According to r2SCAN, ordered Ba₀.₅Sr₀.₅O₂ (Pmmm, orthorhombic) (superlattice period 1 + 1) has a mean electronic relative permittivity of 3.094 and a long-wavelength refractive index (mean over directions) of 1.759.

At the r2SCAN level, La₄Cu₂N (I4/mmm, tetragonal) shows a mean Bader charge (La) of 1.24 e, a mean Bader charge (Cu) of -1.58 e and a mean Bader charge (N) of -1.81 e.

At the r2SCAN+rVV10 level, CsSmGeSe₄ (P2₁2₁2₁, orthorhombic) shows a nearest neighbours (Ge–Se) of 2.32 Å, a nearest neighbours (Sm–Se) of 2.95 Å and a nearest neighbours (Cs–Se) of 3.50 Å.

According to r2SCAN+rVV10 shifted to the HSE06 gap, C6H18B10O2 (P-1) has an onset of direct absorption at 1 per μm of 6.79 eV, a theoretical onset above band gap of 0.11 eV, an onset of direct absorption at 10 per μm of 7.32 eV, a direct absorption at 589 nm of 0.00 per μm and an efficiency of an ideal solar cell 0.5 μm thick by direct absorption of 0.0 %.